Calculated properties

Compound & Symmetry & Functional & Unit-cell volume (hexagonal axes, 12 atoms) [Å³] \\
\hline
MgZr2N & R3m & r²SCAN & 218.0 \\